Ni12Sn3Te2 (space group Cmmm, No. 65) was studied in r2SCAN meta-GGA, where its conventional cell volume (68 atoms) equals 945.2 Å³.

Within LAK, Cs2Te4O9 (space group I-42d, No. 122) is found to have a conventional cell volume (Z = 8) of 2478 Å³.

Within PET-MAD-S 1.6 (machine-learned potential), Si4Ge2CSn (space group Pm, No. 6) is found to have a conventional cell volume (8 atoms) of 155.8 Å³.

MgCd3STe3 (space group Pm, No. 6) was studied in DFT (PBEsol), where its conventional cell volume equals 250.1 Å³ and its number of formula units Z equals 1.